r2SCAN+rVV10 run on Cu2MnHfS4 (Pc) finished: volume of the conventional unit cell (Z = 2) = 288.5 Å³, volume per atom = 18.03 Å³